When Mn3AsN (P-4m2) (double counting: fixed, bands: r2scan, kelvin: 600) is calculated with r2SCAN+DMFT at 600 K with a fixed double counting, paramagnetic, with an assumed rate for phonons, the DMFT resistivity at 600 K is 198 μΩ·cm and the paramagnetic DMFT Seebeck coefficient at 600 K is -8 uV/K.